Calculated properties

Within r²SCAN+rVV10, amorphous Ti82Bi18 oxide (remark: a learned potential made the glass) is found to have a harmonic cV at 100 K of 0.197 J/g·K, a harmonic cV at 150 K of 0.307 J/g·K, a harmonic cV at 200 K of 0.394 J/g·K, a harmonic cV at 250 K of 0.459 J/g·K, a harmonic cV at 300 K of 0.506 J/g·K and a harmonic cV at 400 K of 0.567 J/g·K. Within r²SCAN+rVV10, SnY6Ge2Se3 [C2/m] is found to have a number of 4s electrons per germanium atom in filled states of 1.4, an occupied Ge 4s band centre relative to EF of -7.91 eV, a number of 4p electrons per germanium atom in filled states of 3.3, an occupied Ge 4p band centre relative to EF of -1.47 eV, a number of 4p electrons per selenium atom in filled states of 4.7 and an occupied Se 4p band centre relative to EF of -4.18 eV. K2MnF4 [I4/mmm] was studied in r²SCAN+U, where its average spin moment per Mn atom including induced moments equals 5 Bohr magnetons. Within DFT-HSE06, CsRb2CaBr5 [Immm] is found to have a theoretical band gap Eg of 5.17 eV. Ga2Cd3Cl8 [C2/m] was studied in r²SCAN+rVV10, where its gallium electric field gradient (Vzz) equals -1.21 ×10²¹ V/m², its electric field gradient asymmetry η at the gallium nucleus equals 0.52, its magnitude of e²qQ/h at the Ga site equals 4.99 MHz and its highest Ga NQR frequency equals 2.61 MHz. Within DFT-r2SCAN, IrCaNaH6 [F-43m] is found to have a number of 5d electrons per iridium atom in filled states of 8.2, a centroid of the occupied Ir 5d PDOS (E_VBM = 0) of -1.02 eV, a number of 1s electrons per hydrogen atom in filled states of 1.3 and a centroid of the occupied H 1s PDOS (E_VBM = 0) of -2.12 eV. Within r²SCAN, with faces that a learned potential relaxed and DFT didn't, KW4N6 [P-6m2] is found to have a 5 nm particle formation energy from slabs optimized with a machine learning potential rather than DFT of -0.379 eV per atom. H_i in Zn4O9As2 [P2_1/c] (in the growth limit that most favours this defect) was studied in r²SCAN with HSE06 band edges, where its defect formation energy at mid-gap equals -0.15 eV. Within r²SCAN+U, Mn4Cu3EuO12 [Im-3] is found to have a C11 of 348 GPa, a C12 of 147 GPa and a C44 of 103 GPa. Within DFT-r2SCAN, Pd6Pt2Al [C2/m] is found to have a Re(ε) at 633 nm of -13 and an imaginary relative permittivity (2nk) at 633 nm of 19. Within DFT-r2SCAN, the (210) face of Zn3CdSe4 [P-43m] (terminated by Cd (out of CdZn), with Se, a half layer of Zn and Se beneath, from the bulk band edges) is found to have a surface ionization energy of 5.43 eV. Within DFT-r2SCAN, GaAu3Sr [P6_3/mmc] is found to have an average QTAIM charge of Sr of 1.48 e, an average QTAIM charge of Au of -0.71 e and an average QTAIM charge of Ga of 0.65 e. TlCs5Cl6 [C2/m] was studied in r²SCAN+rVV10, where its CBM effective mass equals 2.10 m0. BiPtRhIrO6 [Cccm] was studied in DFT-r2SCAN, where its magnetic moment per atom equals 0.00 μB per atom. Within r²SCAN and PBEsol+U, CrAlIn2S6 [C2/c] is found to have a largest ωLO among the polar modes of 410 cm⁻¹. Within RPBE, the (20-21) face of InCd2Pt [P6_3/mmc] is found to have a WF of 3.75 eV. Within DFT-r2SCAN, NbPbF7 [P2_1/m] is found to have an energy above the hull (EAH) of 0.0 meV/atom, a cohesive energy of the solid of 4.86 eV per atom, a theoretical density of 5.92 g cm⁻³ and a formation energy E_f calculated with spin–orbit coupling (SOC) of -3.105 eV per atom. Within r²SCAN+rVV10, an orthorhombic Si2CN4 (100)/cubic PbS (110) junction is found to have an interface separation energy of 0.860 J m-2, a shortest interatomic distance across the interface of 2.18 angstrom and an interfacial dipole of 1.27 eV. Within r²SCAN + SOC, Cd3Na2Cl8 [C2/m] is found to have an energy separation of the spin-split valence bands of 0.00 meV, a valence-band spin-splitting coefficient α of 0.00 eV Å, a magnitude of the conduction-band spin splitting of 0.00 meV and a conduction-band spin-splitting constant α of 0.00 eV Å. AuSn3 [I-42m] was studied in DFT-r2SCAN, where its Au 5d partial density of states at the Fermi level per eV per Au atom equals 0.081, its Sn 5s partial density of states at the Fermi level per eV per Sn atom equals 0.069 and its Sn 5p partial density of states at the Fermi level per eV per Sn atom equals 0.41. Within DFT (LDA), InAl2As2Sb [Cm] is found to have a cell volume per atom of 25.9 Å³ per atom. Zn2AuPd9 [P4/mmm] was studied in DFT-r2SCAN, where its small-sphere absorption in water over the 400–700 nm range equals 19 μm²/μm³ and its small-sphere absorption in water over the 700–1350 nm range equals 3.9 μm²/μm³. Ag2ScAsS4 [P2/m] was studied in DFT-PBEsol (remark: without LO-TO splitting), where its maximum zone-center phonon frequency (no LO-TO splitting) equals 296 cm⁻¹. SrCa4Ir [Immm] was studied in DFT-r2SCAN, where its strontium electric field gradient (Vzz) equals -1.20 ×10²¹ V/m², its electric field gradient asymmetry η at the strontium nucleus equals 0.41, its magnitude of e²qQ/h at the Sr site equals 8.83 MHz and its highest Sr NQR frequency equals 1.45 MHz. RhRuEuGe2 [I-4m2] was studied in DFT-r2SCAN, where its Eu 5d partial density of states at the Fermi level per eV per Eu atom equals 0.27, its Eu 4f partial density of states at the Fermi level per eV per Eu atom equals 1.35, its Ru 4d partial density of states at the Fermi level per eV per Ru atom equals 0.59, its Rh 4d partial density of states at the Fermi level per eV per Rh atom equals 0.25, its Ge 4s partial density of states at the Fermi level per eV per Ge atom equals 0.032 and its Ge 4p partial density of states at the Fermi level per eV per Ge atom equals 0.20. Within DFT-HSE06, Ge4RuP4 [P1] (+1.5% biaxial strain in the (001) plane) is found to have a theoretical band gap Eg of 1.87 eV. Within SevenNet-l3i5 (machine-learned potential), Na2MgZrS4 [P2/m] is found to have a lowest optical phonon frequency at Γ (imaginary shown as negative) of 61.67 cm⁻¹. Within r²SCAN with HSE06 band edges, v_Zn in 10H-ZnS (2b site (1/3, 2/3, 0.1)) is found to have an emission FWHM at 300 K for electron capture in charge state -1 of 0.37 eV. Within DFT-PBEsol, CdAg2GeSe2Te2 [P1] is found to have a cell volume per atom of 28.7 Å³ per atom. Within DFT-PBEsol, CdBeSi2As4 [I-4] is found to have a cell volume per atom of 21.2 Å³ per atom. Al on Zn's site in stannite Cu2ZnSiS4 [I-42m] (in the growth that favours it most) was studied in r²SCAN with HSE06 band edges, where its defect formation energy of the +1 charge state for EF at the valence band edge equals -0.33 eV, its defect formation energy of the 0 charge state for EF at the valence band edge equals 1.96 eV and its defect formation energy of the -1 charge state for EF at the valence band edge equals 4.38 eV. CuBiO2 [P2_1/m] was studied in r²SCAN+rVV10, where its C11 equals 109 GPa, its C12 equals 42.9 GPa, its C13 equals 27.5 GPa, its C22 equals 116 GPa, its C23 equals 42.7 GPa and its C33 equals 73.0 GPa.